Calculated properties

With r2SCAN, with independent particles, we obtain for ZrNb3O6 [P6322] an extinction coefficient k of the film at 365 nm of 1.95 and a n (film, λ = 365 nm) of 3.07.
Calculations on a largely disordered La/a-HfSiO4 gate stack with DFT-r2SCAN (remark: a learned potential made the glass; this method failed its lab check) yield an effective work function of the metal on the dielectric of 3.531 eV.
With DFT-r2SCAN, we obtain for the Mg-Nb pair (Mg_{Ti}–Nb_{Ti}) in anatase TiO2 [I4_1/amd] (remark: the host may rearrange around Mg_Ti–Nb_Ti(+1)) a metastable (0/+1) defect level above the top of the valence band of 0.27 eV.
Calculations on Ga1 Rh6 V1 [P4/mmm] with DFT-r2SCAN yield a bulk modulus of 255 GPa.
With r2SCAN+SOC, we obtain for GaPSe4 [I-4] a valence-band spin splitting of 8 meV, a spin-splitting coefficient α_VB of 0.18 eV Å and a CB spin splitting of 0.00 meV.
Calculations on O7 Si2 Y2 [Fd-3m] (+1% [110] uniaxial strain, lateral dimensions fixed) with SCAN (remark: doubtful) yield a CBM effective mass of 1.34 m_e.
Calculations on F6 Ga1 Li1 Mg1 [P4_2nm] with DFT-r2SCAN yield a distance to the convex hull of 0.0 meV/atom, an E_coh per atom of 4.57 eV/atom and a density of 3.78 g cm⁻³.
With HSE06+D3, we obtain for rocksalt BaS [Fm-3m] a heat of formation of -2.45 eV/atom. In the lab, it shows a formation enthalpy of -464 kJ/mol (298 K).
Calculations on Na1 O8 Ta3 [Ibam] with DFT-HSE06 yield a computed bandgap of 4.27 eV.
With a dielectric-dependent hybrid+SOC, we obtain for La0.5Y0.5ScO3/CaHfO3 on La0.5Y0.5ScO3(001) a valence band lineup (La0.5Y0.5ScO3 measured from CaHfO3) of 0.398 eV, a computed bandgap of La0.5Y0.5ScO3 of 6.313 eV and a computed bandgap of CaHfO3 of 6.684 eV.
With BEEF-vdW, we obtain for Cl4 Cs2 Zn1 [I4/mmm] an average volume per atom of 33.4 Å3/atom.
Calculations on Cl4 Co1 N1 O3 Rb3 [Pnma] with r2SCAN+U shifted to the HSE06 gap yield a real part of the refractive index for E ∥ a at 589 nm of 1.61, a real part of the refractive index for E ∥ b at 589 nm of 1.63 and a refractive index n in the crystallographic c direction at λ = 589 nm of 1.56.
Calculations on In1 Rh1 Ti1 [P-62m] with DFT-r2SCAN yield a heat of formation of -0.55 eV/atom.
Calculations on interstitial Sr diffusion in cubic double perovskite Sr2AlNbO6 (ion charge: 2, path: the easiest) with HSE06 on a learned potential's paths yield a migration energy of 1.39 eV.
With DFT-HSE06, we obtain for Mg on C's site next to a vacancy of C in C [Fd-3m] (remark: Mg_C–v_C(-4) may not be converged; shallow levels aren't counted) a most negative thermodynamically stable charge state of -4 e.
Calculations on Ir1 Si3 Tb1 (100) [I4mm] (top layer Ir1 Si3 Tb1, then Ir1 Si3 Tb1) with DFT-r2SCAN yield a half the trace of the surface stress tensor (tensile positive) of 2.7 N/m.